At the DFT-r2SCAN level, cubic YHfAl<sub>4</sub> (F-43m, No. 216) shows a conventional cell volume (Z = 4) of 445.9 Å³.
At the r2SCAN-L level, hexagonal HfZrCSb (P-6m2, No. 187) shows a unit cell volume (Z = 2) of 141.8 Å³ and a volume per atom of 17.72 Å³.
According to MACE-MPA-0+D3(BJ) (machine-learned potential), InGaAl2N4 (Pmm2, orthorhombic) has a unit cell volume of 94.25 Å³, a number of formula units Z of 1 and a volume per atom of 11.78 Å³.
At the DFT-r2SCAN level, orthorhombic ErPtGe (Pnma, No. 62) shows a cell volume (Z = 4) of 226.4 Å³ and a volume per atom of 18.87 Å³.
At the DFT-r2SCAN level, AgZn5 (Cmmm) shows a volume of the conventional unit cell (Z = 2) of 176.2 Å³.
According to Stillinger-Weber (force field), trigonal CdHgZnS<sub>3</sub> (P3m1, No. 156) has a unit cell volume of 138.6 Å³ and a number of formula units Z of 1.
At the DFT (LDA) level, Zn2Si (Fm-3m) shows a unit cell volume (Z = 4) of 191.3 Å³.
At the optPBE-vdW level, fluorite-type SnO2 (Fm-3m) shows a conventional cell volume (12 atoms) of 137.2 Å³.
At the PBEsol+SOC level, cubic VW (Pm-3m, No. 221) shows a unit cell volume (Z = 1) of 28.24 Å³.
At the HSE06+D3(BJ) level, rhombohedral Bi<sub>2</sub>SSe<sub>2</sub> (R3m, No. 160) shows a unit-cell volume (hexagonal axes, Z = 3) of 396.1 Å³.
According to SevenNet-0 (machine-learned potential), monoclinic Zn<sub>2</sub>CdGe<sub>3</sub>As<sub>6</sub> (C2, No. 5) has a unit cell volume (Z = 2) of 586.9 Å³.
According to SG4, Li2MgCdBiSb (Pmm2) has a volume of the unit cell (6 atoms) of 149.5 Å³ and a volume per atom of 24.92 Å³.
According to DFT-PBEsol, orthorhombic ordered In<sub>0.75</sub>Ga<sub>0.25</sub>As (Amm2, No. 38) has a unit cell volume (16 atoms) of 428.6 Å³.
According to SG4, tetragonal Ti<sub>4</sub>CN<sub>2</sub> (I4/mmm, No. 139) has a unit cell volume of 150.7 Å³ and a number of atoms in the cell of 14.
At the MS-B86bl level, w-BAs shows a unit cell volume (4 atoms) of 55.51 Å³.
According to DFT-r2SCAN, Rb2PbBrI3 (Immm) has a volume of the unit cell of 690.0 Å³, a number of formula units Z of 2 and a volume per atom of 49.29 Å³.